{"compound": "Sr3O2I2", "space_group": "C2/m", "method": "r2SCAN+rVV10", "I quadrupolar coupling constant CQ (absolute value) [MHz]": 130, "position of the highest-frequency peak in the iodine NQR spectrum [MHz]": 38.5}
{"compound": "Mo4 Na4 O16 Pu1", "space_group": "I4_1/a, tetragonal", "method": "r2SCAN+U", "Mo quadrupolar coupling constant CQ (absolute value) [MHz]": 2.12, "position of the highest-frequency peak in the molybdenum NQR spectrum [MHz]": 0.562}
{"compound": "La2O2S", "space_group": "P63/mmc", "method": "r2SCAN", "O quadrupolar coupling constant CQ (absolute value) [MHz]": 0.597, "position of the highest-frequency peak in the oxygen NQR spectrum [MHz]": 0.179, "main component Vzz of the EFG tensor at S [×10²¹ V/m²]": 1.58, "η of the EFG at S": 0.00, "S quadrupolar coupling constant CQ (absolute value) [MHz]": 2.66, "position of the highest-frequency peak in the sulfur NQR spectrum [MHz]": 1.33}
{"compound": "Eu1 Ga2 Se4", "space_group": "Cccm, orthorhombic", "method": "r2SCAN+rVV10", "Ga quadrupolar coupling constant CQ (absolute value) [MHz]": 9.08, "position of the highest-frequency peak in the gallium NQR spectrum [MHz]": 4.70}
{"compound": "Cr1 Mn1 Ti1", "space_group": "Imma, orthorhombic", "method": "r2SCAN", "Cr quadrupolar coupling constant CQ (absolute value) [MHz]": 5.57, "position of the highest-frequency peak in the chromium NQR spectrum [MHz]": 2.87, "main component Vzz of the EFG tensor at Mn [×10²¹ V/m²]": -2.52, "η of the EFG at Mn": 0.67, "Mn quadrupolar coupling constant CQ (absolute value) [MHz]": 20.1, "position of the highest-frequency peak in the manganese NQR spectrum [MHz]": 5.63}
{"compound": "Mo1 Na3 O6 Sr2", "space_group": "C2/m, monoclinic", "method": "r2SCAN+U", "Mo quadrupolar coupling constant CQ (absolute value) [MHz]": 8.14, "position of the highest-frequency peak in the molybdenum NQR spectrum [MHz]": 2.39}
{"compound": "Ba4Cu3TiO9", "space_group": "Pm-3n", "method": "r2SCAN+U", "Cu quadrupolar coupling constant CQ (absolute value) [MHz]": 15.8, "position of the highest-frequency peak in the copper NQR spectrum [MHz]": 7.89, "main component Vzz of the EFG tensor at Ti [×10²¹ V/m²]": 0.00}
{"compound": "BaCa2Zn6", "space_group": "P6/mmm", "method": "r2SCAN", "Ca quadrupolar coupling constant CQ (absolute value) [MHz]": 0.541, "position of the highest-frequency peak in the calcium NQR spectrum [MHz]": 0.116, "main component Vzz of the EFG tensor at Zn [×10²¹ V/m²]": 7.03, "η of the EFG at Zn": 0.01, "Zn quadrupolar coupling constant CQ (absolute value) [MHz]": 20.7, "position of the highest-frequency peak in the zinc NQR spectrum [MHz]": 6.22}
{"compound": "In1 Nb1 O6 Ti1", "space_group": "P-31c, trigonal", "method": "r2SCAN", "Ti quadrupolar coupling constant CQ (absolute value) [MHz]": 7.20, "position of the highest-frequency peak in the titanium NQR spectrum [MHz]": 1.54, "main component Vzz of the EFG tensor at Nb [×10²¹ V/m²]": 5.20, "η of the EFG at Nb": 0.00, "Nb quadrupolar coupling constant CQ (absolute value) [MHz]": 40.2, "position of the highest-frequency peak in the niobium NQR spectrum [MHz]": 6.70}
{"compound": "Ni1 P1 Sb1", "space_group": "P2_13, cubic", "method": "r2SCAN", "Sb quadrupolar coupling constant CQ (absolute value) [MHz]": 129, "position of the highest-frequency peak in the antimony NQR spectrum [MHz]": 38.8, "main component Vzz of the EFG tensor at P [×10²¹ V/m²]": 1.98, "η of the EFG at P": 0.00}
{"compound": "Lu1 Ni1 Os1 Si2", "space_group": "I-4m2, tetragonal", "method": "r2SCAN", "Ni quadrupolar coupling constant CQ (absolute value) [MHz]": 7.78, "position of the highest-frequency peak in the nickel NQR spectrum [MHz]": 3.89, "main component Vzz of the EFG tensor at Si [×10²¹ V/m²]": -2.09}
{"compound": "Ga1 N1 Sr1", "space_group": "P4/nmm, tetragonal", "method": "r2SCAN", "Ga quadrupolar coupling constant CQ (absolute value) [MHz]": 86.5, "position of the highest-frequency peak in the gallium NQR spectrum [MHz]": 43.3, "main component Vzz of the EFG tensor at N [×10²¹ V/m²]": 1.79, "η of the EFG at N": 0.00, "N quadrupolar coupling constant CQ (absolute value) [MHz]": 0.885, "position of the highest-frequency peak in the nitrogen NQR spectrum [MHz]": 0.664}